First-principles data

Formula	Symmetry	observed	Functional	Calculated least direct gap [eV]	Density [g/cm³]
GeAs2Te4	R-3m, rhombohedral	density 6.26 g/cm³ (trigonal, X-ray density)	HSE06+D3	0.37	6.70